1. BaGeMoO6 (No. 149): rVV10 cell volume (Z = 1) 135.1 Å³, volume per atom 15.02 Å³
2. Li4P2S6 (No. 162): hybrid DFT (HSE06) unit cell volume (12 atoms) 209.6 Å³
3. AgCu2Sn (No. 31): DFT (PBEsol) unit cell volume (Z = 2) 122.7 Å³, volume per atom 15.33 Å³
4. Ni2Ir2Be3B (No. 65): DFT (PBE) unit-cell volume 156.5 Å³, number of formula units Z 2
5. 3R-NbSe2 (R3m): HSE06+D3(BJ) cell volume V (hexagonal axes) 181.9 Å³, number of formula units Z 3, volume per atom 20.21 Å³
6. Au2ZnGeS4 (No. 121): PET-MAD-S 1.6 (machine-learned potential) unit cell volume (16 atoms) 335.6 Å³, volume per atom 20.97 Å³
7. Hf3PAs (No. 63): HISS conventional cell volume 385.1 Å³, number of atoms in the cell 20
8. Mg4VO5 (No. 87): r2SCAN+U cell volume 189.8 Å³, number of atoms in the cell 20
9. Sb2GaAs3 (I-4m2): DFT (PBEsol) conventional cell volume (12 atoms) 334.8 Å³
10. LaVCuGe (No. 62): DFT (PBE) cell volume V 328.0 Å³, number of formula units Z 4
11. 2H-CdI2 (P-3m1): HSEsol volume of the unit cell (Z = 1) 109.2 Å³
12. W2FeB2 (No. 71): MACE-MPA-0 (machine-learned potential) cell volume (10 atoms) 104.5 Å³
13. Bi4PO4I (No. 12): DFT (PBEsol) unit-cell volume (20 atoms) 385.2 Å³, volume per atom 19.26 Å³
14. ordered Si0.5Ge0.5 (No. 6): DFT (LDA) unit-cell volume (8 atoms) 164.6 Å³
15. CsK2Au3C6 (C2/m): hybrid DFT (HSE06) unit cell volume 640.2 Å³, number of atoms in the cell 24
16. Y2Hg9Ge4F24 (No. 2): r2SCAN+D4 conventional cell volume (39 atoms) 626.7 Å³
17. MgPdBr6 (No. 5): r2SCAN+rVV10 volume of the unit cell 441.4 Å³, number of atoms in the cell 16
18. ZrInZn2 (I-4m2): HISS cell volume 151.3 Å³, number of formula units Z 2
19. Fr2PI4Br (No. 107): hybrid DFT (HSE06) unit-cell volume 803.9 Å³, number of atoms in the cell 16
20. Na2CeYSe4 (No. 12): DFT (PBEsol) cell volume V (Z = 2) 413.3 Å³
21. Hf8AgZn3 (No. 123): DFT (r2SCAN) volume of the conventional unit cell (Z = 1) 237.0 Å³, volume per atom 19.75 Å³
22. ordered Ga0.75Al0.25As (No. 25): DFT (PBEsol) cell volume 182.0 Å³, number of atoms in the cell 8
23. Fe6InAlH2 (No. 225): DFT (r2SCAN) conventional cell volume 433.6 Å³, number of formula units Z 4
24. B3AlN2As2 (No. 156): MACE-MPA-0 (machine-learned potential) cell volume V 91.31 Å³, number of formula units Z 1
25. Mg3Pt2Cd2 (No. 166): optPBE-vdW cell volume (hexagonal axes) 413.8 Å³, number of atoms in the cell 21
26. calcite CaCO3: hybrid DFT (HSE06) unit cell volume (hexagonal axes, Z = 6) 373.4 Å³, volume per atom 12.45 Å³
27. Y3Pd2AuIn3 (No. 189): DFT (r2SCAN) volume of the conventional unit cell (9 atoms) 199.1 Å³
28. Sr2ZrTiO6 (I4/m): PET-MAD-S 1.6 (machine-learned potential) cell volume V 257.6 Å³, number of atoms in the cell 20
29. In3AsSb2 (No. 44): PET-OMat-S (machine-learned potential) cell volume (12 atoms) 409.0 Å³, volume per atom 34.08 Å³
30. Hf3MnHg2 (No. 129): DFT (r2SCAN) unit-cell volume (12 atoms) 241.8 Å³
31. Bi2Te3-type In2Te3 (R-3m): rVV10 unit-cell volume (hexagonal axes) 483.0 Å³, number of formula units Z 3
32. BeGaAsTe (No. 160): hybrid DFT (HSE06) conventional cell volume (hexagonal axes, Z = 3) 272.0 Å³